DFT results

- hR24-WB3 (space group R-3m): vdW-DF conventional cell volume (hexagonal axes, Z = 6) 227.6 Å³